At the r2SCAN+rVV10 level, Ba2PdAg3Bi4 in #115 shows a states at Fermi level with spin-orbit coupling of 0.32 per eV per atom.
At the r²SCAN level, Ca2MgAg3Sn4 in #115 shows a states at Fermi level with spin-orbit coupling of 0.32 per eV per atom.